| Formula | Symmetry | Theory | Result |
|---|---|---|---|
| NiZn2Ga | P63/mmc | r²SCAN | bare conduction-electron plasma energy Ep 6.49 eV; lowest unscreened intraband plasma energy over electric-field directions 4.90 eV; position of the lowest plasmon resonance 14.30 eV; solar energy absorption of an opaque layer 39 %; T_lum (film thickness 10 nm) 18 %; width of the photon-energy range with hyperbolic dispersion 0.15 eV |
| TiGa2Al | I-4m2 | r²SCAN | bare conduction-electron plasma energy Ep 4.70 eV; lowest unscreened intraband plasma energy over electric-field directions 4.33 eV; position of the lowest plasmon resonance 15.89 eV; solar energy absorption of an opaque layer 48 %; T_lum (film thickness 10 nm) 17 %; width of the photon-energy range with hyperbolic dispersion 0.00 eV |
| VMnRu4Si2 | R-3m, #166 | r²SCAN | bare conduction-electron plasma energy Ep 2.86 eV; lowest unscreened intraband plasma energy over electric-field directions 2.50 eV; position of the lowest plasmon resonance 21.00 eV; solar energy absorption of an opaque layer 47 %; T_lum (film thickness 10 nm) 12 %; width of the photon-energy range with hyperbolic dispersion 0.00 eV |
| La8CoNiIr2 | Cmmm, #65 | r²SCAN | bare conduction-electron plasma energy Ep 2.60 eV; lowest unscreened intraband plasma energy over electric-field directions 2.22 eV; position of the lowest plasmon resonance 10.24 eV; −ε1/ε2 at 633 nm 0.37; solar energy absorption of an opaque layer 45 %; T_lum (film thickness 10 nm) 34 % |